Calculated properties

1. rhombohedral Ti₄MnSe₈ (R3̄m): DFT-r2SCAN (remark: doubtful) conventional cell volume (hexagonal axes, 39 atoms) 861.4 Å³